| compound | space group | functional | electronic heat capacity coefficient γ [mJ/(mol K²)] |
|---|---|---|---|
| hexagonal AlHfTi6 | P-6m2, #187 | PBEsol+DMFT | 21.216 |
| tetragonal AuGaNi2 | P4/mmm, #123 | PBEsol+DMFT | 3.640 |
| orthorhombic CoInNiSb | Pmn21, #31 | PBEsol+DMFT | 7.340 |
| Pd3In | Pm-3m | PBEsol+DMFT | 4.728 |
| cubic Cr3Ga | Pm-3n, #223 | PBEsol+DMFT | 8.096 |
| IrNiSn4 | P4/mmm | PBEsol+DMFT | 5.394 |
| cubic perovskite BaMoO3 | - | PBEsol+DMFT | 8.305 |
| trigonal CaMgPd2Si2 | P-3m1, #164 | PBEsol+DMFT | 5.922 |